InPbSb in P6<sub>3</sub>mc, at the lattice parameters of InSnSb
functional: r2SCAN meta-GGA
density of states within about 0.2 eV of the Fermi energy: 0.367 states/eV per atom

AgAu<sub>3</sub>Ge in C2/c, at the lattice parameters of AgAu<sub>3</sub>Sn
functional: HSE06 hybrid DFT
density of states within about 0.2 eV of the Fermi energy: 0.247 states/eV per atom

CaTi2N3 in Immm, (010) surface, 6.2 Å film
functional: r2SCAN meta-GGA
density of states within about 0.2 eV of the Fermi energy: 0.316 states/eV per atom